When Li4CaCdSi2 in R-3m is calculated with PBEsol, the volume of the unit cell (hexagonal axes) is 399.1 Å³ and the number of formula units Z is 3.
We ran PET-OMAD-S (machine-learned potential) on Ga3BN2P2 in P-4m2 and found that its volume of the conventional unit cell is 106.4 Å³ and its number of formula units Z is 1.